Calculated properties

Calculations on Ba₄MgIn₂ [R3̄m] with r2SCAN meta-GGA yield an ω_p of 1.87 eV, a Fermi velocity v_F (rms) of 2.45 ×10⁵ m/s, a ρ_0 × λ of 36.8 ×10⁻¹⁶ Ω m², a minimum plasma energy ħω_p of 1.73 eV, a plasma frequency along the direction where it is highest of 1.94 eV and a best-axis ρλ of 34.5 ×10⁻¹⁶ Ω m².
Calculations on V(110) on MgAl2O4(001) (spinel structure) with r2SCAN+rVV10 (remark: this method failed a lab check: a work of adhesion's change between two substrates) yield an interfacial work of separation of 1.23 J/m², a work of adhesion W_ad (at most 2γ_metal) of 1.23 J/m² and a contact angle θ of 125 degrees.
With HSE06 + SOC, we obtain for holes in the valence band of magnesium hydrogen selenite [P2₁/c] (remark: The holes are so heavy that they may hop rather than move in bands, which the calculation assumes) a S (300 K, doping 1e+18 cm⁻³) of 770 μV/K, a S (300 K, doping 1e+19 cm⁻³) of 572 μV/K, a S (300 K, doping 1e+20 cm⁻³) of 374 μV/K and a S (300 K, doping 1e+21 cm⁻³) of 176 μV/K.
Calculations on Sn₅GeSi₃C [Cm] ((001) plane strained biaxially by -3%) with r2SCAN meta-GGA yield a lowest ω_opt(Γ) (< 0 if imaginary) of 51.53 cm-1.
With r2SCAN meta-GGA, we obtain for BaCuF₅ [C2/m] a number of electrons in occupied 5p states per Ba atom of 6.0, a barium 5p band centre (filled states only, valence band top at zero) of -8.93 eV, a number of electrons in occupied 3d states per Cu atom of 8.7, a copper 3d band centre (filled states only, valence band top at zero) of -3.46 eV, a number of electrons in occupied 2p states per F atom of 5.7 and a fluorine 2p band centre (filled states only, valence band top at zero) of -2.05 eV.
With r2SCAN meta-GGA, we obtain for Li₆Sb₂S₇ [C2/m] a perceptual lightness L* of 55, an a* value of 1, a CIELAB b* (+ yellow, − blue) of -5 and a CIELAB chroma C* of 5.
Calculations on Nb₃Si₂ [P4/mbm] with r2SCAN meta-GGA yield a Drude plasma frequency of 4.1 eV, an rms Fermi velocity √⟨v_F²⟩ of 0.39 ×10⁶ m/s, an ω_log of 20 meV, a coupling-weighted RMS phonon energy of 24 meV, an Eliashberg function moment 2∫ω α²F(ω) dω of 390 meV² and a phonon energy ħω where cumulative λ(ω) reaches λ/2 of 20 meV.
With r2SCAN meta-GGA, we obtain for Mg₃Ni₂In₄ [C2/m] a compression modulus of 53 GPa.
With r2SCAN+rVV10, we obtain for Cs₃RbOCl₂ [Immm] an E_hull of 58 meV/atom, a cohesive energy per atom of 3.02 eV/atom and a ρ of 3.63 g/cc.
With DFT (PBEsol), we obtain for PdNiAuIn [P1̄] (remark: doubtful: the average over energy may be far from the value at the Fermi level itself, and can even change the other way) a DOS near E_F (about ±0.4 eV) of 0.428 states/eV per atom.
With r2SCAN meta-GGA, we obtain for K₄UPu₃O₁₂ [Immm] a formation energy per atom of -2.9 eV/atom.
Calculations on Si_Sb in Ba₂BiSbO₆ [C2/m] (growth conditions giving the lowest defect formation energy) with r2SCAN with HSE06 band edges yield an energy of formation for net charge +1 with the electron chemical potential at the VBM of 2.36 eV and an energy of formation for net charge -1 with the electron chemical potential at the VBM of 3.83 eV.
Calculations on Nd₂ZrSe₅ [Pnma] with r2SCAN meta-GGA yield a shear modulus μ of 37.0 GPa, a Young's modulus of elasticity of 94.8 GPa, a Poisson's ratio ν of 0.28, a ρ of 6.52 g/cc, a bulk modulus of 70.8 GPa and a universal anisotropic index of 0.23.
With TPSS, we obtain for TaNb₂W₃ [P4/mmm] a cell volume per atom of 17 Å3/atom.
Calculations on C₁₃H₂₀O₅ [P2₁] with r2SCAN+rVV10 yield a mean Bader effective charge Q_B of C of 0.39 e, a mean Bader effective charge Q_B of H of 0.03 e and a mean Bader effective charge Q_B of O of -1.15 e.
Calculations on the (111) face of half-Heusler HfCoSb [F4̄3m] (spin-paired calculation) with r2SCAN meta-GGA (remark: may be polar) yield a surface energy per unit area of 2.0 J/m².